Q: What does GFN1-xTB (tight binding) give for SiSn in No. 51?
A: The unit cell volume is 107.6 Å³, the number of formula units Z is 2 and the volume per atom is 26.90 Å³.

Q: What does DFT-r2SCAN give for TiMnPt2Si2 in Pmn21?
A: The unit-cell volume is 176.8 Å³ and the number of atoms in the cell is 12.

Q: What does HSE06+D3 give for ZrP2O6F2 in P-3m1?
A: The cell volume (11 atoms) is 154.2 Å³ and the volume per atom is 14.02 Å³.

Task: estimate the HSEsol result for MoAl in No. 123.
Answer: cell volume (2 atoms) 29.66 Å³

Task: estimate the MACE-MPA-0 (machine-learned potential) result for ferroelectric lithium metatantalate.
Answer: unit cell volume (hexagonal axes, 30 atoms) 326.0 Å³ and volume per atom 10.87 Å³

Task: estimate the DFT-PBEsol result for GaAlP2 in P-4m2.
Answer: cell volume (8 atoms) 162.3 Å³

Task: estimate the DFT-r2SCAN result for ordered Mg0.75Zn0.25O in No. 221.
Answer: unit-cell volume 75.28 Å³ and number of atoms in the cell 8

Task: estimate the DFT-r2SCAN result for CaMnS2 in No. 129.
Answer: unit-cell volume (8 atoms) 183.1 Å³

Task: estimate the DFT-r2SCAN result for CaGaSiN3 in Cc.
Answer: volume of the unit cell (24 atoms) 289.2 Å³

Task: estimate the r2SCAN+D3(BJ) result for LaAlSb2S6 in No. 160.
Answer: cell volume (hexagonal axes) 717.3 Å³ and number of formula units Z 3

Q: What does HSE06+D3 give for ordered ZnTe0.8Se0.2 in No. 156?
A: The unit-cell volume is 530.0 Å³, the number of atoms in the cell is 20 and the volume per atom is 26.50 Å³.

Task: estimate the DFT-r2SCAN result for BaSr2CaO4 in Cmmm.
Answer: cell volume V 275.9 Å³ and number of formula units Z 2

Task: estimate the PET-OMat-S+D3(BJ) (machine-learned potential) result for ordered W0.2Mo0.8S2 in No. 8.
Answer: conventional cell volume (30 atoms) 525.1 Å³

Q: What does PET-OMAD-S (machine-learned potential) give for Pt4CuAgGa2 in Cmmm?
A: The cell volume (16 atoms) is 230.8 Å³ and the volume per atom is 14.43 Å³.

Q: What does optB88-vdW give for Au7Ag3Sn2Bi3 in No. 156?
A: The unit-cell volume is 355.7 Å³ and the number of atoms in the cell is 15.

Q: What does PET-OMAD-S (machine-learned potential) give for Hg3SeTe2 in No. 5?
A: The conventional cell volume is 341.4 Å³, the number of formula units Z is 2 and the volume per atom is 28.45 Å³.

Task: estimate the r2SCAN+rVV10 result for CsAl3(Se2O5)3(SeO3)2 in P-62c.
Answer: unit-cell volume (Z = 2) 961.6 Å³ and volume per atom 14.57 Å³

Q: What does WC give for CaTcF6 in No. 149?
A: The volume of the unit cell is 114.2 Å³ and the number of atoms in the cell is 8.

Q: What does DFT-r2SCAN give for In3Al2N3P2 in No. 8?
A: The unit cell volume (20 atoms) is 334.1 Å³.

Q: What does SevenNet-l3i5 (machine-learned potential) give for Sn2Ta2O7 in No. 12?
A: The unit cell volume (Z = 2) is 308.2 Å³.

Task: estimate the DFT-r2SCAN result for MgLu3Rh3Cu2 in No. 38.
Answer: volume of the conventional unit cell 322.1 Å³ and number of formula units Z 2

Q: What does DFT-r2SCAN give for Ir2Ge3 in No. 194?
A: The unit-cell volume (Z = 2) is 167.6 Å³.

Task: estimate the PBE+D3(BJ) result for HfVSe4 in No. 10.
Answer: conventional cell volume 128.6 Å³, number of formula units Z 1 and volume per atom 21.43 Å³

Task: estimate the r2SCAN+rVV10 result for PdAuF6 in No. 2.
Answer: conventional cell volume 105.2 Å³, number of atoms in the cell 8 and volume per atom 13.15 Å³